Compound  Space group  Method  Result
MgGa2O4(001) (spinel structure) with an Au(111) overlayer  -  r2SCAN+rVV10  spacing 2.61 Å
SrSnS2O8  P-3, no. 147  HSE06  theoretical least direct gap 4.98 eV; theoretical band gap with spin-orbit coupling 4.84 eV; theoretical least direct gap with spin-orbit coupling 4.94 eV
iron arsenic sulfide  P21/c, no. 14  r2SCAN  rms displacement at 298 K (Fe, a) 0.050 Å; rms displacement at 298 K (Fe, b) 0.050 Å; rms displacement at 298 K (Fe, c) 0.050 Å; rms displacement at 298 K (As, a) 0.058 Å; rms displacement at 298 K (As, b) 0.056 Å; rms displacement at 298 K (As, c) 0.059 Å
InRu2Si  P4/mmm, no. 123  r2SCAN  electrons per atom (filled shells, Si 3p) 2.5; band centre from the Fermi level (filled shells, Si 3p) -4.50 eV
Ga2IrZr6  P-62m, no. 189  r2SCAN  shear modulus 54.0 GPa; Young's modulus 140 GPa; Poisson ratio 0.30; density 7.91 g/cm³; hydrostatic bulk modulus 116 GPa; universal anisotropy index 0.06
Cr2Mo2V3  C2/m, no. 12  r2SCAN  bulk modulus 172 GPa
RuCaB  P4/nmm, no. 129  r2SCAN  London penetration depth without defects in r2SCAN, with any correction for spin-orbit coupling 61 nm; coherence length without defects in r2SCAN, with any correction for spin-orbit coupling 2385 nm; product of λ and the phonons' mean square energy in r2SCAN, with any correction for spin-orbit coupling 361 meV²; logarithmic mean energy of the phonons that couple in r2SCAN, with any correction for spin-orbit coupling 20.5 meV
BaO(100)/InSb(110) interface  -  r2SCAN+rVV10 with HSE06 band edges  valence offset (film less substrate) -1.83 eV; conduction offset (film less substrate) 1.31 eV